Compound, Space group, System, Theory, Result
FePtNi₄, Cmmm, +3% biaxial strain in the (100) plane, GGA-PBEsol, magnetic moment 0.97 μB/atom
Cu8Zn3, C2/m, -, r²SCAN, unscreened plasma energy of the conduction electrons 9.03 eV; lowest bare plasma energy over all polarisations 8.43 eV; lowest plasmon energy ħω_pl 10.55 eV; Q_LSP (−ε′/ε″) at 633 nm 7.6; percentage of solar radiation absorbed by an opaque slab 15 %; daylight transmittance of a 10 nm film 55 %